Calculated properties

## Ca3H2I4 (I4/mmm)
PET-MAD-S 1.6 (machine-learned potential) results
volume of the conventional unit cell (18 atoms): 700.3 Å³
volume per atom: 38.90 Å³

## In3Y4Fe2 (P2/m, #10)
MACE-MPA-0 (machine-learned potential) results
volume of the conventional unit cell: 214.5 Å³
number of formula units Z: 1
volume per atom: 23.84 Å³